Calculated properties

## GdThN2 in R-3m, no. 166
r2SCAN results
volume of the conventional unit cell (hexagonal axes, Z = 3): 196.9 Å³

## CaPt5 in P6/mmm
r2SCAN results
cell volume (6 atoms): 108.8 Å³

## Sc3TiNi3Pd in C2/c
PBEsol results
volume of the conventional unit cell (32 atoms): 489.9 Å³

## CePtSn in Cmc2_1, no. 36
r2SCAN results
volume of the conventional unit cell (24 atoms): 573.6 Å³

## MgBi in P63/mmc
PET-MAD-S 1.6 (machine-learned potential) results
volume of the unit cell: 110.6 Å³
number of formula units Z: 2

## chalcopyrite ZnSiAs2 in I-42d
PET-OMat-S+D3(BJ) (machine-learned potential) results
cell volume V: 342.2 Å³
number of formula units Z: 4

## Ba2Sr2HfNbTi2O12 in P-4m2
r2SCAN results
volume of the conventional unit cell (Z = 1): 263.2 Å³

## Ir2CoNiGe8 in I4/mmm, no. 139
HSE06 results
volume of the unit cell: 382.3 Å³
number of atoms in the cell: 24

## Fe2Mn in C2/m
PET-OMat-S (machine-learned potential) results
cell volume: 67.11 Å³
number of atoms in the cell: 6

## K4Mo3O10(OH)2 in P1, no. 1
r2SCAN results
unit cell volume (Z = 1): 349.4 Å³

## NbO2Cl in Pnma, no. 62
r2SCAN+rVV10 results
cell volume V: 254.2 Å³
number of atoms in the cell: 16

## NaFeZr2O6 in Amm2
PBEsol results
remark: not the ground state
volume of the unit cell (Z = 2): 277.0 Å³

## C in Fd-3m
AM05 results
unit cell volume: 44.81 Å³
number of atoms in the cell: 8

## InAlO3 in Pm-3m
PBE results
volume of the conventional unit cell (Z = 1): 51.34 Å³
volume per atom: 10.27 Å³

## alpha-GeTe
HSE06 results
cell volume V (hexagonal axes): 166.2 Å³
number of formula units Z: 3
volume per atom: 27.70 Å³

## Hf4CoAg in P4/mmm, no. 123
HSE06 results
unit cell volume (6 atoms): 117.9 Å³

## Sr2SBr2 in P-3m1
r2SCAN+rVV10 results
unit cell volume (5 atoms): 161.6 Å³

## PdCoNi2Ge2 in P-6m2, no. 187
MS-B86bl results
volume of the conventional unit cell: 74.30 Å³
number of formula units Z: 1
volume per atom: 12.38 Å³

## HfTi3O8 in Cmmm, no. 65
SevenNet-l3i5+D3(BJ) (machine-learned potential) results
unit cell volume: 264.3 Å³
number of formula units Z: 2

## Pb3Sn3Te5Se in C2/m, no. 12
PBEsol results
unit cell volume: 1508 Å³
number of atoms in the cell: 48

## Zr9Sn2C6Sb2 in P2/m
r2SCAN results
unit-cell volume: 641.4 Å³
number of formula units Z: 2

## Cs2Ba2BiSb in P-4m2, no. 115
r2SCAN results
unit cell volume (Z = 2): 648.5 Å³
volume per atom: 54.04 Å³

## Ba2BiO6 in Fm-3m, no. 225
PBEsol results
unit-cell volume (Z = 4): 570.4 Å³

## ordered CsSnCl1.5Br1.5 in P-4m2, no. 115
MACE-MPA-0+D3(BJ) (machine-learned potential) results
cell volume V: 366.2 Å³
number of atoms in the cell: 10

## Ti6Rh5Zn in C2/m, no. 12
r2SCAN results
cell volume (Z = 2): 356.9 Å³

## RuPSe in P2_1/c, no. 14
r2SCAN results
conventional cell volume: 196.9 Å³
number of formula units Z: 4

## TiGe in Pnma, no. 62
PBEsol results
unit cell volume (Z = 4): 125.2 Å³

## spinel Tm2CdS4
r2SCAN+D3 results
unit cell volume (Z = 8): 1354 Å³
volume per atom: 24.17 Å³

## Ca2HfMnBi4 in P-4m2, no. 115
PBEsol results
cell volume V (8 atoms): 215.1 Å³

## ThTi2O6 in C2/m
r2SCAN+U results
conventional cell volume (Z = 2): 232.9 Å³

## Ni2Sn in Fd-3m
PBEsol results
unit-cell volume (Z = 8): 327.1 Å³
volume per atom: 13.63 Å³

## RuPtNi2Ge2 in P4mm, no. 99
r2SCAN results
unit cell volume: 79.68 Å³
number of atoms in the cell: 6
volume per atom: 13.28 Å³